Calculated properties

CHGNet 0.3.0+D3(BJ) (machine-learned potential) predicts that GaAsO4 [C2/m, #12] (remark: doubtful: it relaxed to a cell whose proportions differ from the given one's by over 8%) has a bulk modulus B of 151 GPa.